DFT results

## Mg2In2SeS4 (P-3m1)
r2SCAN+rVV10 results
quadrupole coupling size (In): 206 MHz
highest NQR line (In): 34.3 MHz
field gradient Vzz (Se): -0.47 ×10²¹ V/m²
field gradient's asymmetry (Se): 0.00

## CrAuGeSe$_3$ (Cmcm)
r2SCAN results
quadrupole coupling size (Ge): 36.6 MHz
highest NQR line (Ge): 5.89 MHz

## Sr$_2$VCl$_6$ (strontium vanadium chloride) (P2$_1$/c)
r2SCAN+U+rVV10 results
quadrupole coupling size (V): 1.77 MHz
highest NQR line (V): 0.353 MHz

## TcICl$_3$ (Cc)
r2SCAN+rVV10 results
quadrupole coupling size (I): 844 MHz
highest NQR line (I): 248 MHz

## Mg-Zn-Al compound MgZnAl (Pnma)
r2SCAN results
quadrupole coupling size (Zn): 9.55 MHz
highest NQR line (Zn): 2.78 MHz
field gradient Vzz (Al): -1.00 ×10²¹ V/m²
field gradient's asymmetry (Al): 0.54
quadrupole coupling size (Al): 3.53 MHz
highest NQR line (Al): 1.01 MHz

## Hf$_2$NbTe$_2$ (hafnium niobium telluride) (I4/mmm)
r2SCAN+rVV10 results
quadrupole coupling size (Nb): 77.1 MHz
highest NQR line (Nb): 12.8 MHz
field gradient Vzz (Te): 9.68 ×10²¹ V/m²
field gradient's asymmetry (Te): 0.00

## RbGeNbS$_5$ (P$\bar{1}$)
r2SCAN+rVV10 results
quadrupole coupling size (Ge): 24.6 MHz
highest NQR line (Ge): 3.92 MHz
field gradient Vzz (Nb): -3.22 ×10²¹ V/m²
field gradient's asymmetry (Nb): 0.77
quadrupole coupling size (Nb): 24.9 MHz
highest NQR line (Nb): 3.95 MHz

## Y3Mg3PtCuGa (P-6)
r2SCAN results
quadrupole coupling size (Ga): 12.5 MHz
highest NQR line (Ga): 6.27 MHz